DFT results

| Formula | Symmetry | Case | Functional | Calculated VBM–CBM gap [eV] |
|---|---|---|---|---|
| HfZrPdS6 | P1 | +2% biaxial strain in the (010) plane, other dimensions held | HSEsol | 1.50 |